Calculated properties

At the r2SCAN+U level, triclinic Li3V5O10 (space group P-1) shows a conventional cell volume (18 atoms) of 181.3 Å³ and a volume per atom of 10.07 Å³.
At the EAM (force field) level, orthorhombic ZrPtPd2 (space group Cmcm) shows a conventional cell volume of 276.5 Å³, a number of formula units Z of 4 and a volume per atom of 17.28 Å³.
According to PBEsol, Ca3Zn5S5Se3 (space group P3m1) has a conventional cell volume (Z = 1) of 386.1 Å³ and a volume per atom of 24.13 Å³.
According to PBEsol+D3, KLi2Bi (space group Pmmn) has a conventional cell volume (Z = 2) of 217.6 Å³.
According to r2SCAN+rVV10, monoclinic NaCaBiSe3 (space group C2/m) has a conventional cell volume (Z = 4) of 628.1 Å³.
According to SevenNet-l3i5 (machine-learned potential), tetragonal CsInSn2O6 (space group P4/mmm) has a conventional cell volume (10 atoms) of 141.2 Å³.
According to r2SCAN+rVV10, tetragonal Rb2CaI2Br2 (space group I4/mmm) has a conventional cell volume (Z = 2) of 572.2 Å³.
According to PBEsol, Ta2Cr3Cu (space group R-3m) has a conventional cell volume (hexagonal axes) of 239.2 Å³, a number of formula units Z of 3 and a volume per atom of 13.29 Å³.
At the r2SCAN+rVV10 level, Bi3TeSe6 (space group P21/m) shows a conventional cell volume (Z = 2) of 606.6 Å³ and a volume per atom of 30.33 Å³.
At the HSE06 level, orthorhombic CsTaB2O6 (space group Pmn2_1) shows a conventional cell volume (20 atoms) of 293.2 Å³.
At the r²SCAN level, monoclinic CdLaCuAsP (space group Cm) shows a conventional cell volume (30 atoms) of 670.1 Å³ and a volume per atom of 22.34 Å³.
At the CHGNet 0.3.0 (machine-learned potential) level, scheelite CeVO4 shows a conventional cell volume of 315.9 Å³, a number of formula units Z of 4 and a volume per atom of 13.16 Å³.
According to PBEsol, tetragonal Ba2NbSnO6 (space group P4/mmm) has a conventional cell volume (Z = 1) of 142.8 Å³.
At the SevenNet-l3i5 (machine-learned potential) level, tetragonal WMoO6 (space group P4/n) shows a conventional cell volume (16 atoms) of 230.6 Å³.
At the r²SCAN level, triclinic RbPdAuCl4 (space group P-1) shows a conventional cell volume of 213.7 Å³ and a number of formula units Z of 1.
According to r²SCAN, AlTi4N3 (space group P63/mmc) has a conventional cell volume of 179.8 Å³, a number of atoms in the cell of 16 and a volume per atom of 11.24 Å³.
At the r²SCAN level, monoclinic Mn2Pd3Sn (space group C2/m) shows a conventional cell volume (24 atoms) of 380.6 Å³.
At the r²SCAN level, Zr3Rh2Pd (space group Cmmm) shows a conventional cell volume of 215.4 Å³ and a number of formula units Z of 2.
At the r²SCAN level, tetragonal Rh4Pd4Ge (space group I4/mmm) shows a conventional cell volume of 257.0 Å³ and a number of atoms in the cell of 18.
At the optB86b-vdW level, tetradymite-type Sb2Te2Se (space group R-3m) shows a conventional cell volume (hexagonal axes, 15 atoms) of 462.8 Å³.
At the MACE-MPA-0 (machine-learned potential) level, monoclinic CaMgY2O8 (space group Cm) shows a conventional cell volume of 327.5 Å³, a number of formula units Z of 2 and a volume per atom of 13.65 Å³.
At the r²SCAN level, monoclinic Sr3SnO4(O2) (space group P2_1/c) shows a conventional cell volume of 298.8 Å³ and a number of formula units Z of 2.
According to PET-MAD-S 1.6 (machine-learned potential), cubic TaNi2Al (space group Fm-3m) has a conventional cell volume of 208.0 Å³, a number of formula units Z of 4 and a volume per atom of 13.00 Å³.
At the r²SCAN level, SrCo2Ga5 (space group Immm) shows a conventional cell volume (16 atoms) of 277.6 Å³.